Computed values

| Formula | Space group | Case | Functional | Remark | Formation energy [eV] |
|---|---|---|---|---|---|
| Bi₃SbS₂Te₄ | P1, No. 1 | neutral vacancy on the bismuth sublattice (next to 4 S and 2 Te), pure-element reservoirs, 30-atom supercell | HSE06+D3(BJ) | doubtful: it includes the strain energy of another functional's geometry | 2.6 |
| MoIn₆O₁₂ | R3̄, No. 148 | neutral vacancy on the oxygen sublattice, O-rich growth conditions | DFT (r2SCAN) | - | 3.3 |
| ZnPd₆Mo | P4/mmm, No. 123 | neutral boron interstitial defect, pure-element reservoirs, 32-atom supercell | hybrid DFT (HSE06) | doubtful: it includes the strain energy of another functional's geometry | 0.0 |
| SnPd₄Sr₂Sb₃ | P4̄m2, No. 115 | neutral native strontium interstitial, pure-element reservoirs, 30-atom supercell | hybrid DFT (HSE06) | doubtful: it includes the strain energy of another functional's geometry | 2.2 |